DFT results

AgInSe2 [R-3m], -0.75% uniaxial strain along [1-100] | DFT-PBEsol | DOS within ~0.2 eV of E_F: 0.375 states/eV per atom | mean carrier speed at the Fermi energy: 4.675 10⁵ m/s | strain energy: 0.261 meV atom⁻¹ | σ (uniaxial, tension positive): -0.523 GPa